galaxite (manganese aluminate) by r2SCAN+U => distance to the next valence band of its spin 0.00 eV
orthorhombic TiPtGe₂ (space group Pmc2₁, No. 26), -1.5% uniaxial strain along [010] by PET-OMat-S (machine-learned potential) (remark: doubtful: it relaxed to a cell whose proportions differ from the given one's by over 8%) => energy relative to the unstrained cell 0.974 meV/atom, uniaxial stress, positive in tension -1.100 GPa
triclinic C₂₀H₁₄I₂N₄O₂ (space group P1̄, No. 2) by r2SCAN+rVV10 => hole mass (at 19° from [1−10]) 0.83 m_e, hole mass (at 7° from [110]) 6.8 m_e
rhombohedral SrAg₄Sb₂ (space group R3̄m, No. 166) by r2SCAN => elastic constant (C11) 113 GPa, elastic constant (C12) 52.0 GPa, elastic constant (C13) 29.9 GPa, elastic constant (C33) 81.0 GPa, elastic constant (C44) 8.0 GPa, elastic constant (C14) 13.6 GPa
orthorhombic K₂NaGaP₂ (space group Ibam, No. 72), free holes by r2SCAN+SOC => highest power factor over relaxation time (300 K) 19 ×10¹⁰ W/(m K² s), highest power factor over relaxation time (600 K) 28 ×10¹⁰ W/(m K² s), highest power factor over relaxation time (900 K) 34 ×10¹⁰ W/(m K² s)
trigonal Fe₆InRh₅O₁₈ (space group P3̄1m, No. 162) by r2SCAN+U => density 6.33 g/cm³
tetragonal SrCaSe₄ (space group P4/nbm, No. 125), on the lattice of SrCaTe4 by HSE12s => calculated band gap 1.58 eV
tetragonal Au₁₂Ag₃Zn (space group P4/mmm, No. 123), neutral Ag vacancy defect (VAg) (site 1 of 2), 32-atom cell by PBEsol => density of states within about 0.4 eV of the Fermi level 0.287 states/eV per atom
orthorhombic CaCuO(AsO₄) (space group P2₁2₁2₁, No. 19) by r2SCAN => electron density of states mass 11 m_e, effective density of conduction states at 300 K 9.1e+20 per cm³, distance to the next conduction band 0.00 eV, hole mass 6.1 m_e, hole density of states mass 14 m_e, effective density of valence states at 300 K 1.3e+21 per cm³
monoclinic C₇H₆FNO₄ (space group C2/c, No. 15) by r2SCAN+rVV10 => nearest neighbours (H–O) 1.03 Å, nearest neighbours (H–N) 1.06 Å, nearest neighbours (C–H) 1.08 Å, nearest neighbours (C–O) 1.22 Å, nearest neighbours (C–C) 1.38 Å, nearest neighbours (H–F) 1.43 Å
Y4GaSbTe2 (space group P2/m) by r2SCAN+rVV10 => elastic constant (C44) 53.3 GPa, elastic constant (C55) 50.2 GPa, elastic constant (C66) 37.8 GPa, elastic constant (C15) -15.5 GPa, elastic constant (C25) 21.3 GPa, elastic constant (C35) 0.2 GPa
rhombohedral K₅ClF₄ (space group R3̄m, No. 166) by r2SCAN => mean Bader basin volume (K) 20.0 Å³, mean Bader basin volume (Cl) 33.4 Å³, mean Bader basin volume (F) 18.8 Å³